First-principles data

When Ba2NiOsO6 in P-3m1 is calculated with HSE06, the calculated band gap is 0.8 eV.
We ran HSE06 on HgZnSeTe in P3m1 and found that its calculated band gap is 0.2 eV.
When monoclinic KLiTiSe<sub>3</sub> in #15 is calculated with HSE06, the calculated band gap is 1.5 eV.
When Sr3Mn2HfO9 in P-3m1 is calculated with HSE06, the calculated band gap is 3.2 eV.
When orthorhombic BaFe<sub>2</sub>(P<sub>2</sub>O<sub>7</sub>)F<sub>2</sub> in #59 is calculated with HSE06, the calculated band gap is 4.1 eV.
We ran SCAN on BaVNiP2 in I-4m2 and found that its calculated band gap is 0.0 eV.
When orthorhombic Ru<sub>2</sub>Sn<sub>3</sub>Pb in #42 is calculated with HSE06, the calculated band gap is 0.0 eV.
We ran r²SCAN on L12 TiPd<sub>3</sub> and found that its calculated band gap is 0.0 eV.